r2SCAN+rVV10 run on NaAu(CN3S2)2·3H2O in P-1, #2 finished: N 2p PDOS per atom integrated over occupied states = 3.2, band center ε_2p − E_VBM of occupied N states = -4.85 eV, H 1s PDOS per atom integrated over occupied states = 0.4, band center ε_1s − E_VBM of occupied H states = -7.87 eV, S 3p PDOS per atom integrated over occupied states = 3.9, band center ε_3p − E_VBM of occupied S states = -3.49 eV
HSE06 hybrid DFT run on CuAu-ordered GaAlAs2 in P-4m2, #115 finished: lattice thermal conductivity along the most conductive direction at 300 K from the Boltzmann transport equation with HSE06 = 44.98 W m⁻¹ K⁻¹
r2SCAN+rVV10 run on TiB(210) covered by W(110) finished: work of interfacial separation per unit area = 5.26 J m⁻², W_adh (upper limit 2 × metal surface energy) = 5.26 J m⁻², equilibrium contact angle = 70 deg, vertical distance across the interface = 1.72 angstrom
r2SCAN+rVV10 with HSE06 band edges run on LiRhO2(10-14) [R-3m] grown on AgAlS2(101) [I-42d] finished: valence band step from AgAlS2 to LiRhO2 = -0.30 eV, conduction band step from AgAlS2 to LiRhO2 = -0.11 eV
r2SCAN meta-GGA run on LaYPdCu in Amm2, #38 finished: electron-phonon coupling strength λ = 0.515, mean free path of electrons at 300 K = 4.190 nm
r2SCAN meta-GGA run on Ti3VAl2 in Cmmm, #65 finished: mean V spin magnetic moment including the spin polarization it induces = 0.80 μ_B
HSE06 hybrid DFT run on Sr2GaGeP in Cmc21, #36 finished: calculated bandgap = 0.00 eV
DFT (PBEsol) run on MoSe2 in Pa-3, #205 finished: magnetic moment per atom = 0.62 μ_B/atom
DFT (PBEsol) run on Al2PSb in R3m, +0.75% uniaxial strain along [0001] finished: wavenumber of the lowest-lying optical phonon at the Brillouin zone centre (negative if imaginary) = 42.07 cm^-1
r2SCAN+rVV10 run on TaRuNiCu in Pmmm, #47 finished: E_f = -0.22 eV per atom
r2SCAN meta-GGA run on NaBeBi in P4/nmm finished: V/N = 22.7 Å3/atom
r2SCAN meta-GGA run on Rb2K2IrO4 in C2/m, #12 finished: hole effective mass along [010] = 6.6 m0
HSE06 with spin–orbit coupling run on In0.9375Al0.0625As0.875Sb0.125/In0.9375Al0.0625As0.75Sb0.25 heterojunction on GaSb(001) finished: conduction band step from In0.9375Al0.0625As0.875Sb0.125 to In0.9375Al0.0625As0.75Sb0.25 = 0.0509 eV, valence band step from In0.9375Al0.0625As0.75Sb0.25 to In0.9375Al0.0625As0.875Sb0.125 = -0.126 eV, calculated band gap Eg of In0.9375Al0.0625As0.875Sb0.125 = 0.250 eV, calculated band gap Eg of In0.9375Al0.0625As0.75Sb0.25 = 0.175 eV
r2SCAN meta-GGA run on Gd3AsS5Cl2 in Cc finished: E_f = -1.94 eV per atom
r2SCAN+rVV10 run on LiMgBrCl2 in P21/m, #11 finished: mean Bader charge on lithium atoms = 0.91 e, mean Bader charge on magnesium atoms = 1.73 e, mean Bader charge on bromine atoms = -0.87 e, mean Bader charge on chlorine atoms = -0.89 e
r2SCAN+U+rVV10 run on MgNiCo5O12 in P1, #1 finished: paramagnetic Curie–Weiss temperature = -80 K